Computed values

* rhombohedral Lu₆MoO₁₂: DFT-HSE06 magnetic moment 0.00 μB per atom
* rhombohedral MoF₃ (molybdenum trifluoride) [R32]: r2SCAN+U magnetic moment 0.00 μB per atom
* SrCa4Si2 [I4/mmm]: DFT-r2SCAN magnetic moment 0.00 μB per atom
* tetragonal Mn₅Sn₇ [I4mm]: DFT-r2SCAN (remark: the magnetic order is undecided) magnetic moment 0.91 μB per atom
* tetragonal CoPtPdNi [I-4m2], (100) facet, 3.8 Å thin film: vdW-DF-cx magnetic moment 0.85 μB per atom
* Mn3CrRu4 [Im-3m]: WC magnetic moment 1.27 μB per atom
* MgFe4Rh5 [P4/mmm]: DFT-r2SCAN magnetic moment 1.81 μB per atom
* tetragonal CrV₂CN₂ [I4/mmm]: DFT-r2SCAN (remark: not the ground state; doubtful) magnetic moment 0.16 μB per atom
* monoclinic Pb₂ZnPuO₈ [C2/m]: DFT-r2SCAN magnetic moment 0.00 μB per atom
* orthorhombic TiMnSb [Pnma]: DFT-r2SCAN magnetic moment 0.67 μB per atom
* La4Ga3Si [Pmm2]: DFT-r2SCAN magnetic moment 0.17 μB per atom
* Sc2OsRh [Fm-3m]: r2SCAN+rVV10 magnetic moment 0.00 μB per atom
* orthorhombic MnSeO₃ (manganese selenite) [Pnma]: r2SCAN+U magnetic moment 0.00 μB per atom
* orthorhombic Sc₆CrIr₅ [Immm], external pressure of 1.5 GPa: DFT-PBEsol magnetic moment 0.24 μB per atom
* orthorhombic FeMnNi₃ [Cmcm], external pressure of 10 GPa: TM magnetic moment 1.66 μB per atom
* orthorhombic Na₂Co(HPO₃)₂ [P2₁2₁2₁]: r2SCAN+U magnetic moment 0.00 μB per atom